r2SCAN+rVV10 gives tetragonal MnMgTe$_2$ (space group P$\bar{4}$m2, no. 115) an average Mg Bader charge of 1.60 e, an average Mn Bader charge of 0.98 e and an average Te Bader charge of -1.29 e. r2SCAN meta-GGA gives CaCe2S2F4 (space group I4/mmm) a F 2p orbital occupancy per atom of 5.6 and a centroid of the occupied F 2p PDOS (E$_{VBM}$ = 0) of -6.64 eV. r2SCAN with HSE06 band edges predicts that interstitial H in CuAu-ordered InGaP2 (space group P-4m2) (in the growth that favours it most) has a formation energy with the Fermi level at midgap of 1.90 eV. PET-MAD-S 1.6 (machine-learned potential) gives orthorhombic PbHf (space group Cmcm, no. 63) a minimum optical phonon frequency ω$_{min}$ at the Γ point (imaginary modes negative) of 38.18 cm^-1. G0W0+BSE gives TlNbF8 (space group Amm2) a ground-state direct-exciton binding energy of 1.178 eV, a R at 589 nm of 7.160 % and a real part of the complex refractive index at 589 nm of 1.731. r2SCAN+U gives the (010) face of orthorhombic V$_2$SiO$_4$ (space group Pnma, no. 62) (outermost layer a half-occupied layer of V, subsurface O, from the bulk band edges) a surface ionization potential (IP) of 3.73 eV. r2SCAN meta-GGA predicts that monoclinic TaP$_2$ (space group C2/m, no. 12) has an intraband plasma frequency of 1.21 eV, a Fermi-surface rms average of v$_F$ of 4.34 ×10⁵ m/s, a figure of merit ρ$_{0λ}$ of 164 ×10⁻¹⁶ Ω m², a minimum plasma frequency of 0.90 eV, a largest principal plasma frequency of 1.52 eV and a figure of merit ρλ along the optimal transport axis of 120 ×10⁻¹⁶ Ω m². r2SCAN+rVV10 gives monoclinic Zn$_2$CdSe$_3$ (space group Cc, no. 9) a stiffness coefficient c$_{46}$ of -9.0 GPa. r2SCAN+U predicts that Ni3O4 (space group Cmmm) has a m$_e$* along b of 0.70 m_e, an electron effective mass along the c axis of 1.0 m_e and an electron effective mass along [100] of 1.0 m_e. r2SCAN with HSE06 band edges predicts that Tm on W's site in TmAcWO6 (space group P312) has a PL FWHM (300 K, electron capture, initial charge -2) of 0.62 eV. DFT (PBEsol) predicts that CoNiAgIr (space group Pmm2) (on the lattice of CoNiAgCu) has a minimum optical phonon frequency ω$_{min}$ at the Γ point (imaginary modes negative) of 107.5 cm^-1. r2SCAN meta-GGA gives monoclinic AuPd$_4$S (space group C2/c, no. 15) an intraband plasma frequency of 3.60 eV, a Fermi-surface rms average of v$_F$ of 3.91 ×10⁵ m/s, a figure of merit ρ$_{0λ}$ of 15.7 ×10⁻¹⁶ Ω m², a minimum plasma frequency of 3.48 eV, a largest principal plasma frequency of 3.79 eV and a figure of merit ρλ along the optimal transport axis of 14.2 ×10⁻¹⁶ Ω m². r2SCAN meta-GGA gives TaNbWAl (space group P4/mmm) (4 + 4 superlattice) (remark: doubtful: the k-mesh, or the interpolation on it, may be too coarse) a D(E) averaged from about 0.4 eV below to about 0.4 eV above E$_F$ of 0.622 states/eV per atom. r2SCAN meta-GGA predicts that Ca2Au5Zn12 (space group R-3m) has an average volume per atom of 17.1 A^3/atom. r2SCAN+U predicts that rhombohedral Sn$_3$MnCs$_2$O$_8$ (space group R3m, no. 160) has an average spin moment per Mn atom including induced moments of 5 μ_B. r2SCAN meta-GGA predicts that SrAgPdSi2 (space group I-4m2) has an average volume per atom of 19.2 A^3/atom. r2SCAN meta-GGA gives orthorhombic UCrLiSe$_4$ (space group Imma, no. 74) a main component V$_{zz}$ of the EFG tensor at Li of -0.04 ×10²¹ V/m², a η$_Q$(Li) of 0.09, a Li quadrupolar coupling constant C$_Q$ (absolute value) of 0.039 MHz, a position of the highest-frequency peak in the lithium NQR spectrum of 0.020 MHz, a main component V$_{zz}$ of the EFG tensor at Cr of -1.37 ×10²¹ V/m² and a η$_Q$(Cr) of 0.23. LDA (VWN) gives CrMoIr2 (space group P2/m) a D(E) averaged from about 0.2 eV below to about 0.2 eV above E$_F$ of 0.797 states/eV per atom. r2SCAN meta-GGA gives rhombohedral RuV$_2$N (space group R3m, no. 160) (remark: metallic, and in good metals electrons carry most of the heat) a bulk/shear modulus ratio of 2.18, a longitudinal wave velocity of 7.57 km/s, a transverse sound velocity of 4.04 km/s, a mean sound velocity v$_m$ of 4.51 km/s, a Debye temperature θ$_D$ of 602 K and a theoretical minimum κ$_L$ of 1.7 W/m·K. r2SCAN meta-GGA gives monoclinic Al$_2$ZnSe$_2$S$_2$ (space group C2, no. 5) a highest polar LO phonon frequency of 470 cm^-1. HSE06 hybrid DFT gives GdGa3O6 (space group R3) (-2.4% uniaxial strain along [0001]) a minimum optical phonon frequency ω$_{min}$ at the Γ point (imaginary modes negative) of 126.7 cm^-1. r2SCAN meta-GGA gives rhombohedral AuCoGe$_2$ (space group R$\bar{3}$m, no. 166) an optical reflectivity R at 450 nm of 54 %, an optical reflectivity R at 550 nm of 53 %, an optical reflectivity R at 633 nm of 51 % and an optical reflectivity R at 650 nm of 52 %. r2SCAN+rVV10 gives orthorhombic ordered Cs$_{0.5}$K$_{1.5}$SiAs$_2$ (space group Pmma, no. 51) a theoretical electronic band gap of 0.89 eV. DFT (PBEsol) predicts that the (11-20) surface of MgYCuP2 (space group P3m1) (12.0 Å film) has a surface ionization potential (IP) of 3.84 eV.